Simulation summary

1. Ru3 Sc2 Ta1 (Cmmm): r²SCAN EFG tensor eigenvalue V_zz for Sc -0.49 ×10²¹ V/m², Sc-site field-gradient asymmetry parameter 0.29, Sc quadrupolar coupling magnitude 2.60 MHz, frequency of the uppermost Sc NQR line 0.551 MHz, EFG tensor eigenvalue V_zz for Ta 6.74 ×10²¹ V/m², Ta-site field-gradient asymmetry parameter 0.39
2. F6 Mn1 Pb1 Zn1 (P-31c): r2SCAN+U EFG tensor eigenvalue V_zz for Pb -3.06 ×10²¹ V/m², Pb-site field-gradient asymmetry parameter 0.00, EFG tensor eigenvalue V_zz for Zn 0.70 ×10²¹ V/m², Zn-site field-gradient asymmetry parameter 0.00, Zn quadrupolar coupling magnitude 2.07 MHz, frequency of the uppermost Zn NQR line 0.620 MHz
3. Al5 Sc4 Zn2 (P2/m): r²SCAN EFG tensor eigenvalue V_zz for Zn 4.86 ×10²¹ V/m², Zn-site field-gradient asymmetry parameter 0.49, Zn quadrupolar coupling magnitude 14.3 MHz, frequency of the uppermost Zn NQR line 4.13 MHz
4. Mo1 O6 Ra2 Ta1 (Fm-3m): r2SCAN+U EFG tensor eigenvalue V_zz for Mo -0.103 ×10²¹ V/m², Mo-site field-gradient asymmetry parameter 0.00, Mo quadrupolar coupling magnitude 0.055 MHz, frequency of the uppermost Mo NQR line 0.017 MHz, EFG tensor eigenvalue V_zz for O 4.13 ×10²¹ V/m², O-site field-gradient asymmetry parameter 0.04